* GaPCl (space group R-3m): r2SCAN+rVV10 shifted to the HSE06 gap theoretical onset–gap separation (E_onset − E_gap) 1.24 eV, direct optical absorption onset E_onset at 10 μm⁻¹ 3.78 eV, direct contribution to the absorption coefficient at 589 nm 0.19 per μm, ideal solar conversion efficiency of a 0.5 micron thick PV cell without phonon-assisted absorption 6.9 %
* RhSi3P3 (space group P1): r2SCAN shifted to the HSE06 gap theoretical onset–gap separation (E_onset − E_gap) 0.32 eV, direct optical absorption onset E_onset at 10 μm⁻¹ 1.94 eV, direct contribution to the absorption coefficient at 589 nm 24 per μm, ideal solar conversion efficiency of a 0.5 micron thick PV cell without phonon-assisted absorption 23.2 %
* LiSr2OsN4 (space group P21/m): r2SCAN shifted to the HSE06 gap theoretical onset–gap separation (E_onset − E_gap) 0.00 eV, direct optical absorption onset E_onset at 10 μm⁻¹ 0.86 eV, direct contribution to the absorption coefficient at 589 nm 8.2 per μm, ideal solar conversion efficiency of a 0.5 micron thick PV cell without phonon-assisted absorption 27.4 %
* CaGeVO5 (space group C2/c): r2SCAN+U shifted to the HSE06 gap theoretical onset–gap separation (E_onset − E_gap) 0.31 eV, direct optical absorption onset E_onset at 10 μm⁻¹ 4.15 eV, direct contribution to the absorption coefficient at 589 nm 0.00 per μm, ideal solar conversion efficiency of a 0.5 micron thick PV cell without phonon-assisted absorption 8.0 %
* TlCuRuCl6 (space group P21): r2SCAN+rVV10 shifted to the HSE06 gap theoretical onset–gap separation (E_onset − E_gap) 0.07 eV, direct optical absorption onset E_onset at 10 μm⁻¹ 1.53 eV, ideal solar conversion efficiency of a 0.5 micron thick PV cell without phonon-assisted absorption 25.2 %
* Tl2SnS3 (space group C2/m): r2SCAN+rVV10 shifted to the HSE06 gap theoretical onset–gap separation (E_onset − E_gap) 0.27 eV, direct optical absorption onset E_onset at 10 μm⁻¹ 2.44 eV, direct contribution to the absorption coefficient at 589 nm 2.5 per μm, ideal solar conversion efficiency of a 0.5 micron thick PV cell without phonon-assisted absorption 22.9 %
* Pu2SeF4 (space group R-3m): r2SCAN shifted to the HSE06 gap theoretical onset–gap separation (E_onset − E_gap) 0.03 eV, direct optical absorption onset E_onset at 10 μm⁻¹ 2.81 eV, direct contribution to the absorption coefficient at 589 nm 0.00 per μm, ideal solar conversion efficiency of a 0.5 micron thick PV cell without phonon-assisted absorption 13.6 %
* CaNi2O3(O2) (space group Pmmn): r2SCAN+U shifted to the HSE06 gap theoretical onset–gap separation (E_onset − E_gap) 0.05 eV, direct optical absorption onset E_onset at 10 μm⁻¹ 1.96 eV, ideal solar conversion efficiency of a 0.5 micron thick PV cell without phonon-assisted absorption 24.4 %
* AcRuO4Br (space group C2/m): r2SCAN shifted to the HSE06 gap theoretical onset–gap separation (E_onset − E_gap) 0.29 eV, direct optical absorption onset E_onset at 10 μm⁻¹ 2.52 eV, direct contribution to the absorption coefficient at 589 nm 0.00 per μm, ideal solar conversion efficiency of a 0.5 micron thick PV cell without phonon-assisted absorption 12.7 %
* BaTmAuTe3 (space group Cmcm): r2SCAN+rVV10 shifted to the HSE06 gap (remark: 4f levels left out) theoretical onset–gap separation (E_onset − E_gap) 0.70 eV, direct optical absorption onset E_onset at 10 μm⁻¹ 2.86 eV, direct contribution to the absorption coefficient at 589 nm 3.7 per μm, ideal solar conversion efficiency of a 0.5 micron thick PV cell without phonon-assisted absorption 18.3 %
* LiSrPuSe3 (space group P21/m): r2SCAN+rVV10 shifted to the HSE06 gap theoretical onset–gap separation (E_onset − E_gap) 0.38 eV, direct optical absorption onset E_onset at 10 μm⁻¹ 3.26 eV, direct contribution to the absorption coefficient at 589 nm 4.0 per μm, ideal solar conversion efficiency of a 0.5 micron thick PV cell without phonon-assisted absorption 19.5 %
* Tl3La2NdTe6 (space group C2/m): r2SCAN+rVV10 shifted to the HSE06 gap (remark: 4f levels left out) theoretical onset–gap separation (E_onset − E_gap) 1.23 eV, direct optical absorption onset E_onset at 10 μm⁻¹ 2.98 eV, direct contribution to the absorption coefficient at 589 nm 0.0081 per μm, ideal solar conversion efficiency of a 0.5 micron thick PV cell without phonon-assisted absorption 5.7 %
* Ra2AlAmO5 (space group P21): r2SCAN shifted to the HSE06 gap theoretical onset–gap separation (E_onset − E_gap) 0.00 eV, direct optical absorption onset E_onset at 10 μm⁻¹ 2.60 eV, direct contribution to the absorption coefficient at 589 nm 0.00 per μm, ideal solar conversion efficiency of a 0.5 micron thick PV cell without phonon-assisted absorption 8.1 %
* CePtCl6 (space group C2/m): r2SCAN+rVV10 shifted to the HSE06 gap theoretical onset–gap separation (E_onset − E_gap) 0.06 eV, direct optical absorption onset E_onset at 10 μm⁻¹ 2.49 eV, direct contribution to the absorption coefficient at 589 nm 1.2 per μm, ideal solar conversion efficiency of a 0.5 micron thick PV cell without phonon-assisted absorption 19.6 %
* Pd3Se2S (space group P42/mbc): r2SCAN shifted to the HSE06 gap theoretical onset–gap separation (E_onset − E_gap) 0.12 eV, direct optical absorption onset E_onset at 10 μm⁻¹ 1.56 eV, direct contribution to the absorption coefficient at 589 nm 41 per μm, ideal solar conversion efficiency of a 0.5 micron thick PV cell without phonon-assisted absorption 29.3 %
* CuGaTeSe (space group I212121): r2SCAN+rVV10 shifted to the HSE06 gap theoretical onset–gap separation (E_onset − E_gap) 0.04 eV, direct optical absorption onset E_onset at 10 μm⁻¹ 2.29 eV, direct contribution to the absorption coefficient at 589 nm 6.9 per μm, ideal solar conversion efficiency of a 0.5 micron thick PV cell without phonon-assisted absorption 31.3 %
* CuNbF6 (space group P-31c): r2SCAN shifted to the HSE06 gap theoretical onset–gap separation (E_onset − E_gap) 0.01 eV, direct optical absorption onset E_onset at 10 μm⁻¹ 2.03 eV, direct contribution to the absorption coefficient at 589 nm 36 per μm, ideal solar conversion efficiency of a 0.5 micron thick PV cell without phonon-assisted absorption 21.9 %
* K3Bi2CrSe6 (space group C2/m): r2SCAN+rVV10 shifted to the HSE06 gap theoretical onset–gap separation (E_onset − E_gap) 0.18 eV, direct optical absorption onset E_onset at 10 μm⁻¹ 2.82 eV, direct contribution to the absorption coefficient at 589 nm 1.8 per μm, ideal solar conversion efficiency of a 0.5 micron thick PV cell without phonon-assisted absorption 16.9 %
* ErZn3P3 (space group P63/mmc): r2SCAN shifted to the HSE06 gap (remark: 4f levels left out) theoretical onset–gap separation (E_onset − E_gap) 1.32 eV, direct optical absorption onset E_onset at 10 μm⁻¹ 2.45 eV, direct contribution to the absorption coefficient at 589 nm 0.19 per μm, ideal solar conversion efficiency of a 0.5 micron thick PV cell without phonon-assisted absorption 5.4 %
* K3NdAc2Te6 (space group C2/m): r2SCAN+rVV10 shifted to the HSE06 gap (remark: 4f levels left out) theoretical onset–gap separation (E_onset − E_gap) 0.51 eV, direct optical absorption onset E_onset at 10 μm⁻¹ 2.91 eV, direct contribution to the absorption coefficient at 589 nm 0.00 per μm, ideal solar conversion efficiency of a 0.5 micron thick PV cell without phonon-assisted absorption 7.5 %
* SbS2 (space group C2/m): r2SCAN+rVV10 shifted to the HSE06 gap theoretical onset–gap separation (E_onset − E_gap) 0.05 eV, direct optical absorption onset E_onset at 10 μm⁻¹ 2.16 eV, direct contribution to the absorption coefficient at 589 nm 8.4 per μm, ideal solar conversion efficiency of a 0.5 micron thick PV cell without phonon-assisted absorption 31.4 %
* Ra2CeAg5S6 (space group C2/m): r2SCAN shifted to the HSE06 gap theoretical onset–gap separation (E_onset − E_gap) 0.95 eV, direct optical absorption onset E_onset at 10 μm⁻¹ 3.97 eV, direct contribution to the absorption coefficient at 589 nm 0.00 per μm, ideal solar conversion efficiency of a 0.5 micron thick PV cell without phonon-assisted absorption 3.1 %
* Fr4TeSe (space group P4/mmm): r2SCAN+rVV10 shifted to the HSE06 gap theoretical onset–gap separation (E_onset − E_gap) 0.59 eV, direct optical absorption onset E_onset at 10 μm⁻¹ 3.27 eV, direct contribution to the absorption coefficient at 589 nm 0.00 per μm, ideal solar conversion efficiency of a 0.5 micron thick PV cell without phonon-assisted absorption 7.0 %
* RbTlGeSe2S (space group C2/m): r2SCAN+rVV10 shifted to the HSE06 gap theoretical onset–gap separation (E_onset − E_gap) 0.38 eV, direct optical absorption onset E_onset at 10 μm⁻¹ 2.80 eV, direct contribution to the absorption coefficient at 589 nm 0.00 per μm, ideal solar conversion efficiency of a 0.5 micron thick PV cell without phonon-assisted absorption 8.7 %